DFT results

At the the study of a defect in DD-RSH-CAM (with r2SCAN's lattice and size correction) level, the point defect Sc_Hf in monoclinic HfO₂ (space group No. 14) shows a donor level below the CBM (DD-RSH-CAM) of 5.28 eV, a defect acceptor ionization energy EA − EV from DD-RSH-CAM of 1.59 eV and a min(ET − EV, EC − ET) for the deepest defect level in DD-RSH-CAM of 1.59 eV.
According to a hydrogen-like model (on r2SCAN's band mass), the point defect Li_C in lithium carbide (Li₄C₃) (space group No. 12) (remark: a hydrogen-like estimate) has a donor level below the CBM (DD-RSH-CAM) of 0.05 eV.